Computed values

We ran DFT-PBE on hexagonal Ta$_{5}$Si$_{3}$B (P6$_{3}$/mcm) and found that its volume of the unit cell is 265.7 Å³ and its number of atoms in the cell is 18. When tetragonal CdAl$_{2}$SiAs$_{4}$ (I$\bar{4}$2m) is calculated with DFT-PBE, the volume of the unit cell (16 atoms) is 384.3 Å³. When tetragonal CuAlGeSiAs$_{4}$ (I$\bar{4}$) is calculated with DFT-HSE06, the volume of the unit cell is 347.0 Å³, the number of formula units Z is 2 and the volume per atom is 21.69 Å³. When AlGeTaO6 (P42nm) is calculated with r²SCAN+rVV10, the volume of the unit cell (18 atoms) is 178.2 Å³. We ran DFT-PBEsol on Al$_5$GaInP$_7$ (R3m, rhombohedral) and found that its volume of the unit cell (hexagonal axes, 42 atoms) is 885.0 Å³ and its volume per atom is 21.07 Å³. We ran DFT-r2SCAN on trigonal Ga$_{3}$InN$_{4}$ (P3m1) and found that its volume of the unit cell is 99.06 Å³ and its number of formula units Z is 1. When orthorhombic GaAlAs$_{2}$ (Pmc2$_{1}$) is calculated with GFN1-xTB (tight binding), the volume of the unit cell is 182.6 Å³ and the number of formula units Z is 2. When tetragonal Cr$_{2}$TeSe (P4/mmm) is calculated with DFT-r2SCAN, the volume of the unit cell is 85.76 Å³, the number of atoms in the cell is 4 and the volume per atom is 21.44 Å³.